DFT results

Q: What does vdW-DF-cx give for Ca3Sc2ZrO9 [P-3m1] (remark: doubtful: it includes the strain energy of another functional's geometry)?
A: The formation energy is -3.14 eV/atom.

Q: What does optB88-vdW give for In2La2BaS7 [Pbam, #55]?
A: The formation energy is -1.70 eV/atom.

Q: What does r2SCAN give for Al5AuZr [P4/mmm, #123]?
A: The formation energy is -0.34 eV/atom.

Q: What does PET-OMAD-S (machine-learned potential) give for V2Zr2Ge3 [C2/m, #12]?
A: The formation energy is -0.42 eV/atom.